compound  symmetry  method  work of adhesion W_ad on MgO(001) (r2SCAN+rVV10) [J m-2]
Sc3Te4  R3m, #160  r2SCAN+rVV10  0.32